* Fe3GaAs [No. 187]: r2SCAN meta-GGA total spin moment 7.19 μB/formula unit
* gamma-Ti3O5: DFT (PBE) total spin moment 0.00 μB per formula unit
* Ag5Hg4P8Cl5 [C2/m]: r2SCAN+rVV10 magnetic moment 0.00 μB/formula unit
* Zr2CrN3 [Immm]: HSE06 hybrid DFT (remark: another spin order may be lower) total magnetic moment per formula unit 2.82 μ_B
* BaHo2BeO5 [P4/mbm]: r2SCAN meta-GGA (remark: 4f moments left out) net moment per formula unit 0.00 μB
* FeScGeSe5 [No. 11]: r2SCAN+rVV10 net magnetic moment 0.00 μB/formula unit
* Li6BaPd [No. 8]: r2SCAN meta-GGA net magnetic moment 0.00 μB/formula unit
* MnFeCo2 [No. 225]: DFT (PBE) total magnetic moment per formula unit 9.0 μB
* ScMgNi5 [R3m]: r2SCAN meta-GGA (remark: the magnetic order is undecided) net magnetic moment 1.15 μB per formula unit
* AlSbO4 [No. 18]: r2SCAN meta-GGA total magnetic moment 0.00 μB per formula unit
* VFe2Pt3 [No. 123]: DFT (PBEsol) (remark: other calculations of this phase find no net moment) total magnetic moment 6.22 μB per formula unit
* Zn2Fe3Ge [No. 166]: DFT (PBEsol) (remark: another spin order may be lower) magnetic moment 5.70 μB per formula unit
* ZrMoSe2Te2 [No. 10]: v2-sregTM (remark: another spin order may be lower) net moment 0.95 μB/formula unit
* MnAu9Cu2 [P4/mmm]: DFT-LDA (remark: another spin order may be lower) net moment 4.32 μB/formula unit
* BiCoTeO6 [P-31c]: r2SCAN meta-GGA total magnetic moment 0.00 μB/formula unit
* YMnSi [No. 129]: r2SCAN+D3(BJ) (remark: other calculations of this phase find no net moment) magnetic moment 1.98 μB/formula unit
* CoRhBr6 [No. 148]: optPBE-vdW (remark: another spin order may be lower) net magnetic moment 3.76 μB/formula unit
* Na5WSbSe8 [No. 81]: r2SCAN+rVV10 net moment per formula unit 0.00 μB
* Co3PdNi2 [No. 156]: WC (remark: another spin order may be lower) total magnetic moment per formula unit 6.61 μ_B
* YGaN2 [Pbca]: r2SCAN meta-GGA total spin moment 0.00 μB per formula unit
* δ-Ni2Si: r2SCAN meta-GGA magnetic moment per formula unit 0.00 μB
* TiWMnCo3Ge3 [Pmn21]: r2SCAN meta-GGA (remark: the magnetic order is undecided) net moment 2.03 μB/formula unit
* Fe2Pd6Cu [No. 69]: r2SCAN meta-GGA total magnetic moment 8.66 μB per formula unit
* Al3MoO6 [No. 146]: r2SCAN+U total spin moment per formula unit 0.00 μB
* La15RuO16Se4S8 [No. 25]: r2SCAN meta-GGA total spin moment 0.00 μB/formula unit
* wurtzite-stannite Cu2HgSiS4: HSE06+D3 net magnetic moment 0.00 μB per formula unit
* LaAu3Al2 [No. 191]: DFT (PBE) magnetic moment 0.00 μB per formula unit
* Ag3MoO3F3 [No. 146]: r2SCAN meta-GGA total spin moment per formula unit 0.00 μB
* KOsF6 [No. 166]: DFT-LDA (remark: another spin order may be lower) total magnetic moment 3.00 μB/formula unit
* InS [No. 166]: HSE06+D3 magnetic moment 0.00 μB per formula unit
* TiVF6 [No. 225]: HSE06 hybrid DFT magnetic moment per formula unit 0.00 μB
* rock-salt VO [Fm-3m]: rev-vdW-DF2 (remark: in its own antiferromagnetic order) net moment per formula unit 0.00 μB